Compound & Space group & Functional & Remark & Result \\
\hline
Ir$_2$MgNb$_2$ & P4/mbm & r2SCAN & - & E$_{hull}$ 82 meV atom⁻¹; E$_{coh}$ 6.23 eV atom⁻¹; N(E$_F$) 0.62 per eV per atom; band value of the electronic specific heat coefficient 7.30 mJ/(mol K²); mass per unit volume 11.42 g cm⁻³; heat of formation with spin-orbit effects included -0.460 eV atom⁻¹ \\
Al$_2$InSe$_6$Sn & C2/c & r2SCAN+rVV10 & - & E$_{hull}$ 81 meV atom⁻¹; E$_{coh}$ 3.69 eV atom⁻¹; N(E$_F$) 0.22 per eV per atom; band value of the electronic specific heat coefficient 5.2 mJ/(mol K²); mass per unit volume 4.98 g cm⁻³; heat of formation with spin-orbit effects included -0.705 eV atom⁻¹ \\
amorphous Zr53Ta35Y12 oxide & - & r2SCAN+rVV10 & a learned potential made the glass & vibrational entropy at 300 K 2.36 k_B per atom; ZPE 69.1 meV atom⁻¹ \\
Y8Sb3AsTe4 & R-3m & r2SCAN+rVV10 & - & E$_{hull}$ 12 meV atom⁻¹; E$_{coh}$ 5.09 eV atom⁻¹; N(E$_F$) 0.41 per eV per atom; band value of the electronic specific heat coefficient 15.4 mJ/(mol K²); mass per unit volume 6.02 g cm⁻³; heat of formation with spin-orbit effects included -1.576 eV atom⁻¹ \\